Al4Pt3IrCa2 (P-4m2, #115) | r²SCAN | resistivity × MFP, worst axis: 24.8 ×10⁻¹⁶ Ω m²
La4MgMo2O12 (P-1) | r2SCAN+U | pressure derivative of the band gap: -16.2 meV/GPa | calculated band-gap deformation potential dE_g/d ln V: 1.71 eV | calculated direct band gap deformation potential ∂E_g,dir/∂ln V: 1.67 eV | d ln M/d ln V: 0.33 | bulk modulus: 106 GPa
BaCa2MgO (P4/mmm), on the lattice of BaSr2MgO | OFR2 | density of states within about 0.2 eV of the Fermi energy: 0.652 states/eV per atom
BiNiBaO6 (P312, #149) | SevenNet-0 (machine-learned potential) | compression modulus: 79 GPa